| compound | symmetry | functional | theoretical density [g/cc] | E_hull (compound itself excluded from the hull) [meV atom⁻¹] | total density of states (TDOS) at E_F [per eV per atom] |
|---|---|---|---|---|---|
| holmium cobalt germanide HoCoGe | Pnma | r2SCAN | 9.47 | 10 | 0.84 |